Th2Co17 (R-3m)
functional: r²SCAN
volume of the unit cell (hexagonal axes, Z = 3): 733.6 Å³

MgTa₂O₆ (P4₂/mnm)
functional: SevenNet-0 (machine-learned potential)
volume of the unit cell: 211.2 Å³
number of atoms in the cell: 18
volume per atom: 11.73 Å³

AgIr(SO₄)₂ (C2/m)
functional: HSE
volume of the unit cell (Z = 2): 315.1 Å³

Pb₅SnS₄Se₂ (C2/m)
functional: SevenNet-l3i5 (machine-learned potential)
volume of the unit cell: 665.3 Å³
number of atoms in the cell: 24

MgCd₂HgSSe₃ (Pm)
functional: r²SCAN
volume of the unit cell: 219.5 Å³
number of formula units Z: 1
volume per atom: 27.44 Å³

AuGa2 (Fm-3m)
functional: BEEF-vdW
volume of the unit cell: 253.1 Å³
number of atoms in the cell: 12

FeB (P6̄m2)
functional: mBEEF
volume of the unit cell: 15.80 Å³
number of formula units Z: 1
volume per atom: 7.899 Å³

KNaAl₂H₈ (R3̄m)
functional: r2SCAN+rVV10
volume of the unit cell (hexagonal axes): 474.5 Å³
number of formula units Z: 3
volume per atom: 13.18 Å³

GdIrO3 (Imm2)
functional: r²SCAN
volume of the unit cell (120 atoms): 1554 Å³

MoMn₃As₃ (P1̄)
functional: r2SCAN+rVV10
volume of the unit cell: 465.9 Å³
number of formula units Z: 4

CaAgBi₂ (P4/nmm)
functional: GGA-PBEsol
volume of the unit cell (Z = 2): 208.9 Å³

Ru₂Ir₂B₃ (R3m)
functional: r²SCAN
volume of the unit cell (hexagonal axes): 228.1 Å³
number of formula units Z: 3
volume per atom: 10.86 Å³